## amorphous Ta50Ir50
DFT (r2SCAN) results
remark: a learned potential made the glass; some cells are partly ordered; not converged
absolute thermoelectric power at 300 K: 0.3 uV/K

## W59Mo31B10 glass (at.%)
DFT (r2SCAN) results
remark: a learned potential made the glass; some cells are partly ordered; not converged
absolute thermoelectric power at 300 K: 1.2 uV/K